| formula | space group | functional | cell volume [Å³] | number of formula units Z | volume per atom [Å³] |
|---|---|---|---|---|---|
| MgPd2Sn | Fm-3m | PBEsol+D3(BJ)-ATM | 255.3 | 4 | 15.96 |